Within DFT-r2SCAN, Cu3Au3Zn in P63/m is found to have an EFG V_zz (Cu) of -1.23 ×10²¹ V/m², a η of the EFG at Cu of 0.99, a modulus of the copper nuclear quadrupole coupling e²Qq/h of 6.52 MHz, a highest pure quadrupole resonance frequency of copper of 3.75 MHz, an EFG V_zz (Zn) of -0.75 ×10²¹ V/m² and a η of the EFG at Zn of 0.00.

Within DFT-r2SCAN, YPdAl₄Ge₂ in R3̄m is found to have an EFG V_zz (Ge) of -1.67 ×10²¹ V/m², a η of the EFG at Ge of 0.00, a modulus of the germanium nuclear quadrupole coupling e²Qq/h of 7.91 MHz and a highest pure quadrupole resonance frequency of germanium of 1.32 MHz.